Simulation summary

With r²SCAN, we obtain for LiMg2SbP (Cm) a width of the clear window above the lowest plasmon of 0.00 eV, a width of the hyperbolic range of photon energy of 1.71 eV, a chroma C* of 13, a lightness L* of 56, a redness a* of 13 and a yellowness b* of 0.0.